First-principles data

According to DFT (r2SCAN), a random alloy of Ni3Ge0.5Ga0.5 (space group Pm-3m) has an average nickel–germanium nearest-neighbour (NN) separation of 2.50 Å and an average nickel–gallium nearest-neighbour (NN) separation of 2.50 Å. According to DFT (r2SCAN), a randomly substituted solid solution of Cu$_{2}$Zn$_{0.375}$Mg$_{0.625}$SiS$_{4}$ (space group Pmn2$_{1}$) has an average zinc–sulfur nearest-neighbour (NN) separation of 2.36 Å and an average magnesium–sulfur nearest-neighbour (NN) separation of 2.45 Å. According to r2SCAN+rVV10, a randomly substituted solid solution of ZrS$_{1.5}$Se$_{1.5}$ (space group P2$_{1}$/m) has an average zirconium–selenium nearest-neighbour (NN) separation of 2.77 Å, an average zirconium–sulfur nearest-neighbour (NN) separation of 2.70 Å, an average first-neighbour Se–Se interatomic distance of 2.34 Å, an average selenium–sulfur nearest-neighbour (NN) separation of 2.22 Å and an average first-neighbour S–S interatomic distance of 2.07 Å. According to DFT (r2SCAN), a randomly substituted solid solution of Y$_{0.75}$Gd$_{1.25}$Ti$_{2}$O$_{7}$ (space group Fd$\bar{3}$m) has an average gadolinium–oxygen nearest-neighbour (NN) separation of 2.43 Å and an average yttrium–oxygen nearest-neighbour (NN) separation of 2.41 Å. According to r2SCAN+U, a randomly substituted solid solution of LaSc$_{0.375}$Ti$_{0.625}$O$_{3}$ (space group Pnma) has an average titanium–oxygen nearest-neighbour (NN) separation of 2.06 Å and an average scandium–oxygen nearest-neighbour (NN) separation of 2.09 Å. At the DFT (r2SCAN) level, a randomly substituted solid solution of Cd$_{0.636}$Zn$_{0.364}$S (space group F$\bar{4}$3m) shows an average zinc–sulfur nearest-neighbour (NN) separation of 2.36 Å and an average cadmium–sulfur nearest-neighbour (NN) separation of 2.53 Å. According to r2SCAN+rVV10, a randomly substituted solid solution of Y$_{0.75}$La$_{0.25}$AgSb$_{2}$ (space group P4/nmm) has an average lanthanum–silver nearest-neighbour (NN) separation of 3.56 Å, an average lanthanum–antimony nearest-neighbour (NN) separation of 3.29 Å, an average yttrium–silver nearest-neighbour (NN) separation of 3.56 Å and an average yttrium–antimony nearest-neighbour (NN) separation of 3.23 Å. According to DFT (r2SCAN), a randomly substituted solid solution of LaRh$_{0.25}$Cu$_{0.75}$Ge$_{2}$ (space group Cmcm) has an average copper–germanium nearest-neighbour (NN) separation of 2.47 Å and an average rhodium–germanium nearest-neighbour (NN) separation of 2.47 Å. According to r2SCAN+rVV10, a randomly substituted solid solution of Al$_{0.111}$In$_{0.889}$Sb (space group F$\bar{4}$3m) has an average indium–antimony nearest-neighbour (NN) separation of 2.82 Å and an average aluminum–antimony nearest-neighbour (NN) separation of 2.69 Å. At the DFT (r2SCAN) level, a randomly substituted solid solution of Cr$_{0.375}$Mg$_{0.625}$S (space group Fm$\bar{3}$m) shows an average magnesium–sulfur nearest-neighbour (NN) separation of 2.59 Å and an average chromium–sulfur nearest-neighbour (NN) separation of 2.57 Å. According to DFT (r2SCAN), a randomly substituted solid solution of Ca$_{0.25}$Ba$_{0.75}$MoO$_{4}$ (space group I4$_{1}$/a) has an average barium–oxygen nearest-neighbour (NN) separation of 2.75 Å and an average calcium–oxygen nearest-neighbour (NN) separation of 2.55 Å. At the r2SCAN+rVV10 level, a randomly substituted solid solution of As$_{2}$Te$_{1.5}$Se$_{1.5}$ (space group C2/m) shows an average arsenic–tellurium nearest-neighbour (NN) separation of 2.81 Å and an average arsenic–selenium nearest-neighbour (NN) separation of 2.64 Å.